DFT results

formula; symmetry; system; theory; remark; result; expt.
VO(OH)2; No. 15; -; r2SCAN+U+rVV10 shifted to the HSE06 gap; -; "refractive index at long wavelengths 1.96; electronic permittivity 3.85; refractive index at 589 nm 2.01; birefringence at long wavelengths 0.388; birefringence at 589 nm 0.420; Abbe number 30"; refractive index = 1.9 (duttonite, at 589 nm, mineral optical data)
BaCu6P4; I4/mmm; -; r2SCAN; -; energy of formation -0.36 eV/atom; -
Zr3Pd4Bi4; No. 215; -; r2SCAN; -; net moment 0.00 μB/atom; -
alpha-BeO; -; B-F pair (B_{Be}–F_{O}); r2SCAN; B_Be–F_O can rearrange into a lower defect; "transition level above valence band (+2/+1) 5.02 eV; transition level above valence band (+1/0) 5.49 eV; transition level above valence band (0/-1) 6.78 eV; transition level above valence band (-1/-2) 7.00 eV"; -